Computed values

[r2SCAN+rVV10] MgTeO₃ (P3̄1c, No. 163): unit cell volume = 292.2 Å³, number of atoms in the cell = 20, volume per atom = 14.61 Å³
[PET-OMat-S (machine-learned potential)] ScAl₂N₃ (Immm, No. 71): unit cell volume (Z = 2) = 114.8 Å³, volume per atom = 9.569 Å³
[PET-OMat-S (machine-learned potential)] HfNbCr₂Mo₄ (P4/mmm, No. 123): unit cell volume = 124.3 Å³, number of atoms in the cell = 8
[PET-MAD-S 1.6 (machine-learned potential)] BeCd₅S₄Te₂ (P3m1, No. 156): unit cell volume (Z = 1) = 316.1 Å³
[GGA-PBEsol] Co₂Ag₂Ni (I4mm, No. 107): unit cell volume (10 atoms) = 129.5 Å³, volume per atom = 12.95 Å³
[DFT-LDA] Sc2Cl2I3Br (P1): unit cell volume = 251.5 Å³, number of formula units Z = 1
[PET-OMat-S (machine-learned potential)] HgPbF6 (R-3) (remark: doubtful: it relaxed to a cell whose proportions differ from the given one's by over 8%): unit cell volume (hexagonal axes) = 431.1 Å³, number of atoms in the cell = 24
[r2SCAN+rVV10] Li₂PdCl₅ (Cmcm, No. 63): unit cell volume (Z = 4) = 685.8 Å³
[SevenNet-l3i5 (machine-learned potential)] fergusonite LaNbO₄ (remark: doubtful): unit cell volume = 348.6 Å³, number of atoms in the cell = 24
[r²SCAN] NbPtCu₃Ni (R3m, No. 160): unit cell volume (hexagonal axes) = 228.2 Å³, number of atoms in the cell = 18, volume per atom = 12.68 Å³
[r²SCAN] ZrScCu (P4/nmm): unit cell volume = 117.5 Å³, number of atoms in the cell = 6, volume per atom = 19.59 Å³
[GGA-PBEsol] NiPtAgCuAl4 (Pmm2): unit cell volume = 112.3 Å³, number of atoms in the cell = 8, volume per atom = 14.04 Å³
[PET-MAD-S 1.6 (machine-learned potential)] ZnTaN2 (I41/amd): unit cell volume (16 atoms) = 162.2 Å³
[GFN1-xTB (tight binding)] CuAu-ordered InGaP₂ (P4̄m2, No. 115): unit cell volume = 96.31 Å³, number of atoms in the cell = 4
[r²SCAN] Y₂Si₃O₃N₄ melilite: unit cell volume (Z = 2) = 282.5 Å³
[r²SCAN] BaPd₃Ga (Cm, No. 8): unit cell volume (20 atoms) = 411.0 Å³
[r2SCAN+rVV10] Rb₃OI (P6₃/mmc, No. 194): unit cell volume = 1027 Å³, number of formula units Z = 6, volume per atom = 34.22 Å³
[vdW-DF3-opt2] Pd5SnP (P4/mmm): unit cell volume = 109.8 Å³, number of atoms in the cell = 7
[r²SCAN] Co12Al11P (C2/m): unit cell volume = 541.9 Å³, number of atoms in the cell = 48, volume per atom = 11.29 Å³
[revTPSS] InTeS (P21/c): unit cell volume = 329.2 Å³, number of formula units Z = 4, volume per atom = 27.43 Å³
[MACE-MPA-0 (machine-learned potential)] SrTi2SnO6 (P4/mmm): unit cell volume = 122.7 Å³, number of atoms in the cell = 10
[PET-OMAD-S (machine-learned potential)] Ba₃Al₂Sn₂ (Immm, No. 71): unit cell volume (14 atoms) = 483.7 Å³, volume per atom = 34.55 Å³
[r²SCAN] Ru₆Si (P2₁/m, No. 11): unit cell volume (Z = 10) = 928.9 Å³
[HSE] KTaSe₂ (P6₃/mmc, No. 194): unit cell volume (Z = 2) = 179.6 Å³